When interstitial Al in Mg2GeO4 in Fd-3m is calculated with r2SCAN, against HSE06's band edges, the depth of the defect's deepest level from the nearer band edge is 2.20 eV.
We ran r2SCAN, against HSE06's band edges on Al_i in ZnAl2GeN4 in No. 121 and found that its depth of the defect's deepest level from the nearer band edge is 1.42 eV.